First-principles data

[r²SCAN] NbOCl₃ (space group Pna2₁): volumetric mass density = 2.85 g/cm3, E_compound − E_competing phases = 45 meV/atom, cohesive energy = 4.52 eV per atom; vs experiment: NbOCl3 (P42/mnm): density = 3.05 g/cm³